| compound | symmetry | method | magnetization M [μB per atom] |
|---|---|---|---|
| Ru2Ir4P3 | I-4m2 | r2SCAN meta-GGA | 0.00 |
| HfRuGe | P-62m | r2SCAN meta-GGA | 0.00 |
| ordered BiTe0.5S0.5 | P3m1 | r2SCAN meta-GGA | 0.00 |
| MnSn2F6 | P21/c | r2SCAN+U | 0.00 |
| hexagonal InGaO3 | P63/mmc | r2SCAN+rVV10 | 0.00 |
| Lu5ScGa10O24 | I4122 | r2SCAN meta-GGA | 0.00 |
| RbPbI3 | Cmcm | r2SCAN+rVV10 | 0.00 |
| TlCuFe2O4 | Fmm2 | r2SCAN+rVV10 | 0.00 |
| SrIn2Ta2O7 | I4/mmm | r2SCAN+rVV10 | 0.00 |
| Na2Lu2FeO5 | P1 | r2SCAN+U | 0.00 |
| LiTaN2 | R-3m | optB86b-vdW | 0.00 |
| Rb4WRe2O12 | P-3 | r2SCAN meta-GGA | 0.00 |
| LaPd3Si2 | P6/mmm | r2SCAN meta-GGA | 0.00 |
| ScTa4C5 | I4/m | r2SCAN meta-GGA | 0.00 |
| NaFe11O16 | C2 | r2SCAN+U | 0.82 |
| NaAl2H7 | Imma | r2SCAN meta-GGA | 0.00 |